1. ScPdIn (space group P-62m, #189): r2SCAN net magnetic moment per f.u. 0.00 μB
2. PbBi2Te7 (space group P-3m1, #164): r2SCAN+rVV10 net magnetic moment per f.u. 0.00 μB
3. K3Nb2O6F (space group I4/mmm, #139): r2SCAN net magnetic moment per f.u. 0.00 μB
4. Mn3SnP (space group R-3m, #166): r2SCAN net magnetic moment per f.u. 0.00 μB
5. VFe2Ni3 (space group P4/mmm, #123): PBEsol (remark: another spin order may be lower) net magnetic moment per f.u. 6.15 μB
6. Bi3GaSe6 (space group Pnma, #62): r2SCAN net magnetic moment per f.u. 0.00 μB
7. MgTeO4 (space group P2/c, #13): r2SCAN net magnetic moment per f.u. 0.00 μB
8. Sr2CePuO6 (space group P21/c, #14): r2SCAN net magnetic moment per f.u. 4.0 μB
9. Cu5Be2In (space group P4/mmm, #123): r2SCAN net magnetic moment per f.u. 0.00 μB
10. Hf2V2AlC2N (space group P63/mmc, #194): r2SCAN net magnetic moment per f.u. 0.00 μB
11. Sc17Ir6SbO36 (space group P1, #1): r2SCANh net magnetic moment per f.u. 0.00 μB
12. Ag2PbMnCl6 (space group R-3): BEEF-vdW (remark: another spin order may be lower) net magnetic moment per f.u. 5.0 μB
13. Li2SrSi2 (space group I4/mmm, #139): r2SCAN net magnetic moment per f.u. 0.00 μB
14. ZnZr8N4 (space group I4/m, #87): r2SCAN net magnetic moment per f.u. 0.00 μB
15. Si8BSb (space group I-4, #82): r2SCAN net magnetic moment per f.u. 0.00 μB
16. Ba2NiN2 (space group I4/mmm, #139): PBEsol+SOC (remark: other calculations of this phase find no net moment) net magnetic moment per f.u. 1.93 μB
17. In2Ge2S3 (space group P3m1, #156): r2SCAN+rVV10 net magnetic moment per f.u. 0.00 μB
18. Rb2Mo3O10 (space group C2/c, #15): HSE06 net magnetic moment per f.u. 0.00 μB
19. 9R-CsCoF3: r2SCAN net magnetic moment per f.u. 0.00 μB
20. ScNbCo4 (space group F-43m, #216): LDA net magnetic moment per f.u. 0.00 μB
21. SrGe(PO4)2 (space group C2/m): r2SCANh net magnetic moment per f.u. 0.00 μB
22. FeCo2Sb (space group I4/mmm, #139): PBEsol (remark: another spin order may be lower) net magnetic moment per f.u. 4.59 μB
23. LiMgHfH5 (space group P3m1, #156): r2SCAN net magnetic moment per f.u. 0.00 μB
24. V2S3Se (space group P3m1, #156): r2SCAN (remark: another spin order may be lower) net magnetic moment per f.u. 1.84 μB
25. K6PdAs2 (space group R-3m, #166): r2SCAN+rVV10 net magnetic moment per f.u. 0.00 μB
26. Sc2B3C5 (space group Pmc21, #26): PBE net magnetic moment per f.u. 0.00 μB
27. CeZr2N4 (space group C2/m): r2SCAN net magnetic moment per f.u. 0.00 μB
28. Mg8O8S3 (space group P-4, #81): r2SCAN+rVV10 net magnetic moment per f.u. 0.00 μB
29. Th4Ni3Ir (space group Pmc21): r2SCAN net magnetic moment per f.u. 0.00 μB
30. Mn3SeO6 (space group R3): r2SCAN+rVV10 (remark: another spin order may be lower) net magnetic moment per f.u. 7.0 μB
31. brannerite-type ZnV2O6 (space group C2/m, #12): r2SCAN+U net magnetic moment per f.u. 0.00 μB
32. ScMo2O6 (space group P-1): r2SCAN+U+rVV10 net magnetic moment per f.u. 0.00 μB